Calculated properties

Compound	Symmetry	System	Method	Remark	Result
C2CrV4Zr	Amm2	1/1 SL	AM05	doubtful: it includes the strain energy of another functional's geometry	E_f -0.27 eV/atom
HfO2	Pca21	Mg on Hf's site next to a vacancy of O	DFT-HSE06	-	metastable trap level E_t − E_v (+/0) 0.72 eV; metastable donor ionization energy (+/0) 5.37 eV; metastable trap level E_t − E_v (2-/3-) 5.93 eV; metastable trap depth E_c − E_t (2-/3-) 0.15 eV; metastable trap level E_t − E_v (3-/4-) 5.44 eV; metastable trap depth E_c − E_t (3-/4-) 0.64 eV
La2MgY (100)	C2/m	d_slab = 5.2 Å	HISS	doubtful: it includes the strain energy of another functional's geometry	surface energy 0.79 J m-2
NV6	P-31m	at the lattice parameters of Ti6N	DFT-r2SCAN	-	mean nearest-neighbour (NN) spacing 2.019 Å; mean radius of the first coordination shell around the vanadium site 2.019 Å
Rb2TeI6	Fm-3m	-	r2SCAN+SOC	The undoped crystal's own electrons and holes change the coefficient by 10 μV/K or more up to 10¹⁸ per cm³ at 900 K, and the second set's often at heavier doping and lower temperature too. Those values hang on the gap, and on giving electrons and holes the same relaxation time. r2SCAN usually makes a gap too narrow. HSE06 gives these bands a gap of 1.51 eV	S_undoped(600 K) -715 uV/K; S_undoped(900 K) -520 uV/K
Sc2HfNi4Si4	Immm	-	DFT-r2SCAN	-	spectral reflectance R(λ) at 450 nm 44 %; spectral reflectance R(λ) at 550 nm 50 %; spectral reflectance R(λ) at 633 nm 50 %; spectral reflectance R(λ) at 650 nm 50 %
Zr6Ir2N	P21/c	-	DFT-r2SCAN	-	cell volume per atom 19.5 Å^3/atom
IrSnZr6	Pm-3	-	DFT-r2SCAN	-	cell volume per atom 20.9 Å^3/atom
Cu3Ga3Se2Te4	C2	vacancy on the gallium sublattice (VGa), Wyckoff 4c, x = 0.21, y = 0.99, z = 0.47	DFT-HSE06	further charges may be stable	trap level E_t − E_v (-/2-) 0.46 eV; trap depth E_c − E_t (-/2-) 0.85 eV; trap level E_t − E_v (2-/3-) 0.74 eV; trap depth E_c − E_t (2-/3-) 0.57 eV
CuTe2Ti6 (10-10)	P-62m	d_slab = 18.3 Å	HISS	-	computed electronic band gap 0.00 eV
AlCoU	P-62m	-	DFT-r2SCAN	-	electronic density of states at the Fermi level N(E_F) 0.80 per eV per atom
LaO3Y (120)	Imma	outermost layer O, subsurface LaYO, from the bulk band edges	DFT-HSE06	-	surface electron affinity χ 0.24 eV
BaAu2Ge2	I4/mmm	-	DFT (LDA)	-	cell volume per atom 21.6 Å^3/atom
Al3Nb2Rh (0001)	P6_3/mmc	outermost layer 3 Al, subsurface Nb	DFT-r2SCAN	-	electron work function 4.40 eV
LiP5	Pna2_1	-	HSE06+SOC	-	intrinsic S_bb(900 K) 161 uV/K; Seebeck coefficient along c at zero doping and T = 900 K -728 uV/K
BiSTe	C2/m	[010] axis strained uniaxially by +2.4%	DFT-PBEsol	-	lowest q = 0 optical phonon frequency ν_opt (minus sign if imaginary) 28.37 1/cm
BaCuLaO4	I4mm	-	DFT-r2SCAN	-	E_f -2.43 eV/atom
AsBiGa2	I-42d	-	optPBE-vdW	without LO-TO splitting	highest phonon wavenumber at q = 0 (without LO–TO splitting) 228 1/cm
Ba3OSi	Pnma	electron carriers	r2SCAN+SOC	The undoped crystal's own electrons and holes change the coefficient by 10 μV/K or more up to 10¹⁹ per cm³ at 600 K and up to 10¹⁹ at 900 K, and the second set's often at heavier doping and lower temperature too. Those values hang on the gap, and on giving electrons and holes the same relaxation time. r2SCAN usually makes a gap too narrow. HSE06 gives these bands a gap of 0.60 eV	peak thermoelectric power factor per relaxation time at 300 K for a thermopower magnitude of 100 μV/K or more 3.3 ×10¹⁰ W/(m K² s); peak thermoelectric power factor per relaxation time at 600 K for a thermopower magnitude of 100 μV/K or more 17 ×10¹⁰ W/(m K² s)
Co3Zr2	Cmce	-	r2SCAN+SOC	-	orbital moment per Zr atom (M ∥ c) -0.001 μB
BaCe2N5Np	Immm	-	DFT-r2SCAN	-	computed smallest direct gap 0.12 eV; computed SOC-corrected band gap 0.10 eV
CsNiCl3-type Br3CdCs	-	selenium replacing bromine (SeBr)	DD-RSH-CAM	further charges may be stable	trap level E_t − E_v (3+/+) 1.27 eV; trap depth E_c − E_t (3+/+) 4.46 eV; trap level E_t − E_v (+/0) 2.42 eV; donor ionization energy (+/0) 3.31 eV; acceptor ionization energy (0/-) 2.72 eV; trap depth E_c − E_t (0/-) 3.01 eV
Al2S2Se	C2/m	300 K	r2SCAN+rVV10	-	frequency ω at which the normalized cumulative κ_L of 100 nm grains reaches 50% 93 1/cm; frequency ω at which the normalized cumulative κ_L of 100 nm grains reaches 90% 198 1/cm
Sr3PbO4	Amm2	+4.5% biaxial strain in the (100) plane, other dimensions held	DFT-r2SCAN	-	lowest q = 0 optical phonon frequency ν_opt (minus sign if imaginary) -129.4 1/cm; orientationally averaged electronic relative permittivity ε_r,∞ 4.571; static refractive index n(0) averaged over directions 2.138